Simulation summary

r²SCAN run on Pb3CdSe2Te2 (space group R-3m, #166) finished: cell volume V (hexagonal axes, Z = 3) = 725.7 Å³
r²SCAN run on CdMg2S2Se (space group R3m) finished: cell volume V (hexagonal axes) = 444.5 Å³, number of atoms in the cell = 18
r2SCAN+rVV10 run on Zr6CCl12 (space group R-3, #148) finished: cell volume V (hexagonal axes, Z = 3) = 1285 Å³
SevenNet-0+D3(BJ) (machine-learned potential) run on NaPdO6Br (space group P312) finished: cell volume V = 117.5 Å³, number of formula units Z = 1
PBEsol run on Co2Ag3Ni3 (space group Amm2) finished: cell volume V = 205.0 Å³, number of formula units Z = 2, volume per atom = 12.81 Å³
r2SCAN+rVV10 run on Ni2Sb3Te (space group Pm) finished: cell volume V (6 atoms) = 127.6 Å³, volume per atom = 21.27 Å³
PBEsol run on NiCuAl2 (space group Imm2) finished: cell volume V = 101.1 Å³, number of formula units Z = 2, volume per atom = 12.64 Å³
r²SCAN run on FeGa4 (space group P4/mmm, #123) (remark: doubtful) finished: cell volume V (5 atoms) = 85.13 Å³, volume per atom = 17.03 Å³
r²SCAN run on BaGaGe (space group P6_3/mmc, #194) finished: cell volume V (12 atoms) = 334.7 Å³
r2SCAN+rVV10 run on Mg7Fe4O8(OH)10 (space group Cm, #8) finished: cell volume V (156 atoms) = 1349 Å³
r²SCAN run on Tl2PbBr4 (space group C2/m, #12) finished: cell volume V = 509.7 Å³, number of formula units Z = 2, volume per atom = 36.41 Å³
r²SCAN run on BaAg2SiS4 (space group I222, #23) finished: cell volume V = 370.9 Å³, number of formula units Z = 2, volume per atom = 23.18 Å³